Compound, Space group, Method, Result
titanium niobium boride Ti2NbB4, Imm2, r2SCAN, total magnetic moment 0.00 μB per formula unit
Fe-Pt compound Fe5Pt3, P4/mmm, BEEF-vdW, magnetic moment 14.79 μB per formula unit